In3Al3P5As (space group P1), Si_In (site 2 of 3), substitution level 1/6 / DD-r2SCANH (remark: doubtful) / calculated widest gap near the Fermi level 1.587 eV / net spin moment of the cell 0.000 μB / largest spin moment on one atom 0.000 μB